Computed values

r²SCAN run on monoclinic PdPt₈Rh₄ (C2/m, #12) finished: calculated band gap with spin-orbit coupling = 0.00 eV